With r2SCAN, we obtain for Mg8Pd2Zn in C2/m a permittivity at 633 nm (ε1) of -23 and a permittivity at 633 nm (ε2) of 16.

With r2SCAN, we obtain for Zr2Pd9Sn in P4/mmm a permittivity at 633 nm (ε1) of 12 and a permittivity at 633 nm (ε2) of 33.